Simulation summary

| crystal | symmetry | system | method | result |
|---|---|---|---|---|
| trigonal nickel chromium oxide NiCr5O9 | #147 | - | r2SCAN+U shifted to the HSE06 gap | calculated absorption onset relative to the band gap 0.07 eV; E_onset (direct absorption, α = 10/μm) 2.25 eV; α at 589 nm (direct transitions only) 4.4 per μm; ideal solar cell efficiency for a 0.5 μm thick absorber with direct absorption only 25.7 % |
| tetragonal niobium nitride Nb4N5 | #87 | +1.6% biaxial (001) strain at constant perpendicular cell length | DFT-LDA | D(E) averaged from about 0.2 eV below to about 0.2 eV above E_F 0.250 states/eV per atom |
| Mg4Pt3Zn | I4/mmm | - | r2SCAN meta-GGA | width of the energy range where the principal components of Re ε differ in sign 0.00 eV; mean imaginary part of the interband dielectric function from 800 to 2500 nm 52 |
| tetragonal AuCsBrCl2 | #139 | - | r2SCAN+rVV10 | 3p orbital population per Cl atom (occupied states) 5.5; band center ε_3p − E_VBM of occupied Cl states -2.76 eV |